Computed values

crystal  space group  functional  result  expt.
zinc blende AlP  -  HSE06  theoretical bandgap energy 2.41 eV  band gap 2.45 eV (300 K, indirect)
barium aluminum hydride (BaAl2H2)  P-3m1  PBEsol  electron-phonon resistivity at 300 K along the direction of highest conductivity 24.39 μΩ·cm; resistivity anisotropy ρ_max/ρ_min 1.32; phonon contribution to the electrical resistivity at 77 K (Ziman formula) 3.44 μΩ·cm; temperature coefficient of the phonon-limited resistivity at 300 K 0.40 % per K; Drude scattering time τ at 300 K 65.1 fs; PBEsol plasma energy 1.68 eV  -
strontium tin sulfide (SrSnS3)  Pnma  HSE06  theoretical bandgap energy 1.61 eV  -
MoZr3N4  P-6m2  r2SCAN  C33 496.1 GPa; C44 101.4 GPa; Poisson's ratio (Hill) 0.297; isotropic aggregate VP 7.605 km s⁻¹; transverse sound velocity vt of the polycrystalline aggregate 4.087 km s⁻¹; θD^el 602.1 K  -